Ag1 Au1 Sn2 [Pnnm] by r2SCAN -> volume of the unit cell (Z = 2) 184.4 Å³, volume per atom 23.05 Å³
K1 S8 V5 [Cm] by r2SCAN -> volume of the unit cell (28 atoms) 512.4 Å³
Ag1 As3 Ba2 [Fmmm] by r²SCAN+rVV10 -> cell volume V 1352 Å³, number of atoms in the cell 48
Pt1 Ta2 [I4/mcm] by PET-OMat-S (machine-learned potential) -> conventional cell volume 212.8 Å³, number of atoms in the cell 12, volume per atom 17.74 Å³
AgPb2InS4 [P2/m] by r2SCAN -> unit cell volume (8 atoms) 184.3 Å³
Pd2 Sn1 U2 [P4/mbm] by r2SCAN (remark: doubtful: the cell isn't fully relaxed) -> volume of the unit cell (10 atoms) 225.9 Å³, volume per atom 22.59 Å³
Ga1 In1 Mg3 O6 [R3m] by PBEsol -> unit cell volume (hexagonal axes) 389.6 Å³, number of formula units Z 3
V6SnPb [Pm-3] by r2SCAN -> unit cell volume (Z = 1) 122.2 Å³
Ir1 N12 Zr23 [Pmm2] by r2SCAN -> cell volume 573.1 Å³, number of atoms in the cell 36
O3 Si1 Sn1 [Cmcm] by MACE-MPA-0+D3(BJ) (machine-learned potential) -> unit cell volume 243.1 Å³, number of formula units Z 4, volume per atom 12.15 Å³
Mo1 O6 Sr2 Ti1 [I4/m] by r²SCANh -> unit-cell volume (20 atoms) 244.2 Å³
VMo2TaS8 [P3m1] by r²SCAN+rVV10 -> unit cell volume (Z = 1) 220.6 Å³, volume per atom 18.38 Å³
Cs1 Na2 Se4 V1 [I4̄2m] by AM05 -> unit cell volume (Z = 2) 515.5 Å³
Nb1 Si4 Zr3 [Pm] by r²SCAN+SOC -> unit cell volume 136.2 Å³, number of formula units Z 1, volume per atom 17.03 Å³
N1 Pd1 Sr1 [P4₂/mmc] by r2SCAN -> unit cell volume (Z = 2) 112.4 Å³
Au1 Li2 Tl1 [F4̄3m] by r2SCAN -> volume of the conventional unit cell 285.4 Å³, number of formula units Z 4
HfZrS4 [I-4m2] by LDA -> cell volume V (12 atoms) 262.6 Å³
Ba2 Nb1 O6 Tl1 [C2/m] by HSE06 -> conventional cell volume (20 atoms) 295.6 Å³
TlI [Fm-3m] by optB88-vdW -> unit cell volume 344.6 Å³, number of atoms in the cell 8
Al3 B1 P4 [R3m] by HSE06 -> volume of the unit cell (hexagonal axes, Z = 3) 438.1 Å³
Ba2 Ge1 N4 Si1 [I4̄] by MACE-MPA-0+D3(BJ) (machine-learned potential) -> volume of the unit cell 239.6 Å³, number of formula units Z 2, volume per atom 14.98 Å³
As2 Fe1 Zr1 [P4/nmm] by r2SCAN -> volume of the unit cell 135.1 Å³, number of formula units Z 2
HfZr2TiN4 [Pmm2] by SevenNet-l3i5 (machine-learned potential) -> unit cell volume 92.03 Å³, number of formula units Z 1, volume per atom 11.50 Å³
Ag1 Al1 Se2 [Amm2] by PBEsol -> conventional cell volume 787.1 Å³, number of formula units Z 8
Ni1 Si3 Y1 [Cmmm] by PBEsol -> volume of the conventional unit cell (20 atoms) 318.6 Å³
Li2 Sn1 Te3 [C2/m] by r²SCAN+rVV10 -> conventional cell volume 638.6 Å³, number of atoms in the cell 24
CaRuO4 [I41/amd] by MACE-MPA-0 (machine-learned potential) -> conventional cell volume 366.7 Å³, number of formula units Z 4
Nb1 O2 Se2 Y1 [P4̄m2] by SevenNet-l3i5 (machine-learned potential) (remark: doubtful: it relaxed to a cell whose proportions differ from the given one's by over 8%) -> cell volume (6 atoms) 117.1 Å³, volume per atom 19.52 Å³
LiZn2GaO4 [I-42m] by PBEsol -> unit-cell volume (16 atoms) 180.2 Å³, volume per atom 11.27 Å³
Cs2TlBiF6 [Fm-3m] by PET-OMat-S (machine-learned potential) -> unit cell volume 985.0 Å³, number of formula units Z 4, volume per atom 24.63 Å³
HgI2-type ZnCl₂ by HSE06+D3(BJ) -> conventional cell volume 142.6 Å³, number of atoms in the cell 6, volume per atom 23.77 Å³
ordered Cd₀.₄Zn₀.₆O [Cm] by PBEsol -> unit cell volume 265.6 Å³, number of atoms in the cell 20